* Ca2PdAs (Amm2): DFT-r2SCAN volume 24 Å³ per atom
* MnCdTlBr5 (C2/c): r²SCAN+U+rVV10 field gradient Vzz (Tl) 11.8 ×10²¹ V/m², field gradient's asymmetry (Tl) 0.23, field gradient Vzz (Cd) -7.41 ×10²¹ V/m², field gradient's asymmetry (Cd) 0.34, field gradient Vzz (Mn) -1.65 ×10²¹ V/m², field gradient's asymmetry (Mn) 0.69
* SnAg2Te2Se (Cmc2_1), selenium monovacancy (V_Se), in the growth that favours it most: r²SCAN+rVV10 with HSE06 band edges formation energy with Fermi level at valence band top (charge 0) 1.82 eV, formation energy with Fermi level at valence band top (charge -1) 1.93 eV, formation energy with Fermi level at valence band top (charge -2) 2.15 eV
* InHf2Ge (P4/mmm): DFT-PBEsol volume 19 Å³ per atom
* Ru6Mn7 (C2): DFT-r2SCAN volume 13 Å³ per atom
* In3Zr4Hf4 (Immm): DFT-r2SCAN mean Bader charge (Hf) 0.21 e, mean Bader charge (Zr) 0.62 e, mean Bader charge (In) -1.10 e
* BiSrBS4 (P2_1/m): r²SCAN shifted to the HSE06 gap + SOC refractive index at long wavelengths 2.82, electronic permittivity 7.93, refractive index at 589 nm 3.36, birefringence at long wavelengths 0.094, birefringence at 589 nm 0.302, onset of direct absorption at 1 per μm 2.22 eV
* L12 Pt3Fe, at 300 K: DFT-r2SCAN (remark: metallic, and in good metals electrons carry most of the heat; the lattice part leaves out scattering by electrons, so may be too high) electronic thermal conductivity by Wiedemann Franz at 300 K (PBEsol) 33 W/(m K), lattice thermal conductivity 5.3 W/(m K), isotopically pure lattice thermal conductivity 5.3 W/(m K), lattice thermal conductivity in 100 nm grains 3.9 W/(m K), lattice thermal diffusivity 2.0 mm²/s, isochoric heat capacity 2.72 MJ/(m³ K), heat capacity weighted anharmonic linewidth percent of frequency 1.8
* RhNaF6 (R-3): SevenNet-0 (machine-learned potential) (remark: doubtful: it relaxed to a cell whose proportions differ from the given one's by over 8%; without LO-TO splitting) highest zone-center phonon frequency 598 cm⁻¹
* Sn2Pt5 (P4/mmm): DFT-r2SCAN formation energy -0.4 eV per atom
* Al2InAg3Se6 (I-4): r²SCAN+rVV10 elastic constant (C11) 74.9 GPa, elastic constant (C12) 52.8 GPa, elastic constant (C13) 51.4 GPa, elastic constant (C33) 64.8 GPa, elastic constant (C44) 16.1 GPa, elastic constant (C66) 23.2 GPa
* NaPuSnBr6 (P-31c): r²SCAN+rVV10 electron density of states mass 9.6 m_e, effective density of conduction states at 300 K 7.5e+20 per cm³, distance to the next conduction band of its spin 0.00 eV, distance to the conduction bottom of the other spin 1.55 eV, hole density of states mass 24 m_e, effective density of valence states at 300 K 2.9e+21 per cm³
* Ba2GaGeN (P21/m): r²SCAN+rVV10 (remark: without LO-TO splitting) highest zone-center phonon frequency 597 cm⁻¹
* CuZr3 (P4/mmm): DFT-r2SCAN vibrational free energy (50 K) 24 meV/atom, vibrational free energy (100 K) 19 meV/atom, vibrational free energy (200 K) -4 meV/atom, vibrational free energy (298 K) -39 meV/atom, vibrational free energy (600 K) -189 meV/atom, vibrational free energy (1000 K) -447 meV/atom
* SrHI (P4/nmm), two-dimensional (2D) nanosheet, 2 layers: HSE06+D3 cleavage energy 0.2 J/m²
* Rb2Sb3 (Fmmm): r²SCAN+rVV10 mean Bader charge (Rb) 0.75 e, mean Bader charge (Sb) -0.50 e
* PtSe4 (P2_1/c), electrons as charge carriers: r²SCAN + SOC (remark: The undoped crystal's own electrons and holes change the coefficient by 10 μV/K or more up to 10²¹ per cm³ at 300 K, up to 10²¹ at 600 K and up to 10²¹ at 900 K, and the second set's often at heavier doping and lower temperature too. Those values hang on the overlap, and on giving electrons and holes the same relaxation time. r2SCAN can close a real gap. HSE06 gives these bands no gap) Seebeck coefficient at 900 K (doping 1e+18 per cm³) -13 μV/K, Seebeck coefficient at 900 K (doping 1e+19 per cm³) -13 μV/K, Seebeck coefficient at 900 K (doping 1e+20 per cm³) -16 μV/K, Seebeck coefficient at 900 K (doping 1e+21 per cm³) -33 μV/K
* Mn2K3Br2Cl5 (I4/mmm): r²SCAN+U+rVV10 shifted to the HSE06 gap onset of direct absorption at 1 per μm 5.47 eV, calculated onset above band gap 0.23 eV, onset of direct absorption at 10 per μm 5.86 eV, direct absorption at 589 nm 0.00 per μm, efficiency of an ideal solar cell 0.5 μm thick by direct absorption 0.0 %
* GdNO5H2 (P2_1): r²SCAN+rVV10 shifted to the HSE06 gap onset of direct absorption at 1 per μm 5.61 eV, calculated onset above band gap 0.04 eV, onset of direct absorption at 10 per μm 6.05 eV, direct absorption at 589 nm 0.00 per μm, efficiency of an ideal solar cell 0.5 μm thick by direct absorption 0.0 %
* Mg5Sc4La (P4/mmm): DFT-r2SCAN states at the Fermi level 0.91 per eV per atom
* Cu2Sc3Y2 (C2/m): DFT-r2SCAN mean Bader charge (Y) 0.97 e, mean Bader charge (Sc) 0.87 e, mean Bader charge (Cu) -2.27 e
* Fe (100)/SrO (100) interface, fit 2: r²SCAN+rVV10 (remark: this method failed a lab check: work of separation) work of separation 0.824 J/m²
* AgHg2AlSe4 (I-42m): r²SCAN + SOC valence split off energy 0.22 eV, valence spin splitting 21 meV, valence spin splitting coefficient α 0.27 eV Å, conduction spin splitting 0.00 meV, conduction spin splitting coefficient α 0.21 eV Å
* GaIn2Zn9Ca3 (Fmm2): optB88-vdW density of states within about 0.4 eV of the Fermi level 0.413 states/eV per atom
* Hg2P2Se6 (C2/c), iodine-for-selenium substitution (I_Se), site 8f at 0.21 0.11 0.16: DD-RSH-CAM transition level above valence band (+1/-1) 1.59 eV, transition level below conduction band (+1/-1) 0.54 eV
* Ni5CaAs2 (Immm): DFT-r2SCAN volume 14 Å³ per atom
* double perovskite MoZnSr2O6 (I4/m), manganese-for-zinc substitution (Mn_Zn), in the growth that favours it most: r²SCAN with HSE06 band edges formation energy with Fermi level at valence band top (charge -1) 4.54 eV
* ZrV2N (Cmmm): MACE-MPA-0 (machine-learned potential) (remark: doubtful: the cell is unstable against strain in DFT) bulk modulus 147 GPa
* Li2PaPuO6 (R-3): DFT-HSE06 calculated least direct gap 2.93 eV
* Pt3Ti2Mg (Cmmm): DFT-r2SCAN volume 15 Å³ per atom
* hexagonal InGaO3 (P63/mmc): r²SCAN shifted to the HSE06 gap refractive index at long wavelengths 1.94, electronic permittivity 3.76, refractive index at 589 nm 1.98, birefringence at long wavelengths 0.022, birefringence at 589 nm 0.013, Abbe number 30
* BaAg2AsTe4 (I222): r²SCAN+rVV10 field gradient Vzz (As) -2.14 ×10²¹ V/m², field gradient's asymmetry (As) 0.49, quadrupole coupling size (As) 16.1 MHz, highest NQR line (As) 8.34 MHz, field gradient Vzz (Te) 49.6 ×10²¹ V/m², field gradient's asymmetry (Te) 0.77